r²SCAN run on Ge2ICl3 in Cm, monoclinic finished: density = 2.91 g/cm³, energy above competing phases = 26 meV/atom, cohesive energy = 2.89 eV/atom